Simulation summary

Oxygen-site carbon in monoclinic tin(II) monofluorophosphate (SnPO3F) (P2_1/c) (crystallographic site 4e, x/a = 0.31, y/b = 0.19, z/c = 0.54) was studied in r²SCAN+rVV10 with HSE06 band edges, where its number of unpaired electrons in the +2 charge state equals 0.00, its number of unpaired electrons in the +1 charge state equals 1, its number of unpaired electrons in the 0 charge state equals 0.00, its number of unpaired electrons in the -1 charge state equals 1 and its number of unpaired electrons in the -2 charge state equals 0.00. Within r²SCAN with HSE06 band edges, oxygen-site fluorine in orthorhombic lutetium molybdate (on the 8d position, fractional coordinates 0.24, 0.32, 0.48) (remark: further charges may be stable) is found to have a number of unpaired electrons in the +1 charge state of 0.00 and a number of unpaired electrons in the 0 charge state of 1. C on O's site in PbB4O7 (Pmn21) (site 4b at 0.22 0.87 0.32) was studied in r²SCAN with HSE06 band edges (remark: further charges may be stable), where its number of unpaired electrons in the +4 charge state equals 0.00, its number of unpaired electrons in the +2 charge state equals 0.00, its number of unpaired electrons in the 0 charge state equals 0.00, its number of unpaired electrons in the -1 charge state equals 1 and its number of unpaired electrons in the -2 charge state equals 0.00. Within r²SCAN with HSE06 band edges, silicon-site aluminum in monoclinic BaSrMgSi2O7 (P2_1) (at (0.46, 0.2, 0.88), Wyckoff 2a) is found to have a number of unpaired electrons in the +2 charge state of 1, a number of unpaired electrons in the +1 charge state of 0.00, a number of unpaired electrons in the 0 charge state of 1 and a number of unpaired electrons in the -1 charge state of 0.00. Within r²SCAN+rVV10 with HSE06 band edges, Cd on Sn's site in chalcopyrite CdSnAs2 (I-42d) (remark: further charges may be stable) is found to have a number of unpaired electrons in the -1 charge state of 1 and a number of unpaired electrons in the -2 charge state of 0.00. Selenium-site iodine in orthorhombic RbAgSe4 (P2_12_12_1) (at (0.19, 0.86, 0.1), Wyckoff 4a) was studied in r²SCAN+rVV10 with HSE06 band edges, where its number of unpaired electrons in the +1 charge state equals 0.00, its number of unpaired electrons in the 0 charge state equals 1 and its number of unpaired electrons in the -1 charge state equals 0.00. Within r²SCAN with HSE06 band edges, C on O's site in Y2WO6 (P212121) (site 4a at 0.18 0.64 0.82) (remark: further charges may be stable) is found to have a number of unpaired electrons in the +4 charge state of 0.00, a number of unpaired electrons in the +3 charge state of 1, a number of unpaired electrons in the +2 charge state of 0.00, a number of unpaired electrons in the 0 charge state of 0.00 and a number of unpaired electrons in the -2 charge state of 0.00. Hafnium-site aluminum in orthorhombic Ba3HfF10 (Cmcm) was studied in r²SCAN with HSE06 band edges (remark: further charges may be stable), where its number of unpaired electrons in the 0 charge state equals 1 and its number of unpaired electrons in the -1 charge state equals 0.00.